Simulation summary

- Sc3MnNi8 (space group R3m): r²SCAN field gradient Vzz (Mn) -0.29 ×10²¹ V/m², field gradient's asymmetry (Mn) 0.00, quadrupole coupling size (Mn) 2.32 MHz, highest NQR line (Mn) 0.697 MHz
- Ba2Mg15Al2 (space group No. 166): r²SCAN field gradient Vzz (Ba) 0.09 ×10²¹ V/m², field gradient's asymmetry (Ba) 0.00, quadrupole coupling size (Ba) 0.497 MHz, highest NQR line (Ba) 0.249 MHz, field gradient Vzz (Al) -1.25 ×10²¹ V/m², field gradient's asymmetry (Al) 0.00
- Ac2ZnCoO6 (space group No. 148): r2SCAN+U field gradient Vzz (Zn) 0.161 ×10²¹ V/m², field gradient's asymmetry (Zn) 0.33, quadrupole coupling size (Zn) 0.476 MHz, highest NQR line (Zn) 0.140 MHz, field gradient Vzz (Co) 14.2 ×10²¹ V/m², field gradient's asymmetry (Co) 0.02
- C26H24MnN6O2S2 (space group No. 2): r2SCAN+rVV10 field gradient Vzz (Mn) 7.95 ×10²¹ V/m², field gradient's asymmetry (Mn) 0.22, quadrupole coupling size (Mn) 63.4 MHz, highest NQR line (Mn) 18.8 MHz, field gradient Vzz (O) -18.2 ×10²¹ V/m², field gradient's asymmetry (O) 0.29
- copper selenite (CuSeO3) (space group No. 61): r2SCAN+U field gradient Vzz (Cu) -18.3 ×10²¹ V/m², field gradient's asymmetry (Cu) 0.49, quadrupole coupling size (Cu) 97.4 MHz, highest NQR line (Cu) 50.6 MHz, field gradient Vzz (Se) -35.8 ×10²¹ V/m², field gradient's asymmetry (Se) 0.17
- La2Ni2Al (space group No. 127): r²SCAN field gradient Vzz (La) 7.96 ×10²¹ V/m², field gradient's asymmetry (La) 0.61, quadrupole coupling size (La) 39.6 MHz, highest NQR line (La) 8.16 MHz, field gradient Vzz (Ni) 6.24 ×10²¹ V/m², field gradient's asymmetry (Ni) 0.27
- Sc3Pt4In4 (space group No. 71): r²SCAN field gradient Vzz (In) -10.9 ×10²¹ V/m², field gradient's asymmetry (In) 0.70, quadrupole coupling size (In) 203 MHz, highest NQR line (In) 32.4 MHz
- Ag5Co2F12 (space group C2/m): r2SCAN+U field gradient Vzz (Co) 12.6 ×10²¹ V/m², field gradient's asymmetry (Co) 0.01, quadrupole coupling size (Co) 128 MHz, highest NQR line (Co) 27.5 MHz
- YRh4Al3 (space group R-3m): r²SCAN field gradient Vzz (Y) -2.48 ×10²¹ V/m², field gradient's asymmetry (Y) 0.00
- CaY2Rh2 (space group No. 127): r²SCAN field gradient Vzz (Rh) 0.92 ×10²¹ V/m², field gradient's asymmetry (Rh) 0.73
- AgRhS2 (space group No. 166): r²SCAN field gradient Vzz (Ag) -20.9 ×10²¹ V/m², field gradient's asymmetry (Ag) 0.00, field gradient Vzz (Rh) 5.02 ×10²¹ V/m², field gradient's asymmetry (Rh) 0.00, field gradient Vzz (S) 1.87 ×10²¹ V/m², field gradient's asymmetry (S) 0.00
- Mg4Pd5Sn (space group No. 123): r²SCAN field gradient Vzz (Sn) -9.00 ×10²¹ V/m², field gradient's asymmetry (Sn) 0.00
- C17H13N (space group C2/c): r2SCAN+rVV10 field gradient Vzz (N) -9.57 ×10²¹ V/m², field gradient's asymmetry (N) 0.33, quadrupole coupling size (N) 4.73 MHz, highest NQR line (N) 3.94 MHz
- Nb2Ru3Pd3 (space group No. 47): r²SCAN field gradient Vzz (Nb) 0.72 ×10²¹ V/m², field gradient's asymmetry (Nb) 0.92, quadrupole coupling size (Nb) 5.56 MHz, highest NQR line (Nb) 0.859 MHz
- Tl2ReBr4Cl2 (space group No. 12): r2SCAN+rVV10 field gradient Vzz (Tl) 2.55 ×10²¹ V/m², field gradient's asymmetry (Tl) 0.84, field gradient Vzz (Re) -10.3 ×10²¹ V/m², field gradient's asymmetry (Re) 0.06, quadrupole coupling size (Re) 485 MHz, highest NQR line (Re) 145 MHz
- CsTlSiSeS2 (space group No. 12): r2SCAN+rVV10 field gradient Vzz (Si) 2.51 ×10²¹ V/m², field gradient's asymmetry (Si) 0.97, field gradient Vzz (Se) 23.8 ×10²¹ V/m², field gradient's asymmetry (Se) 0.12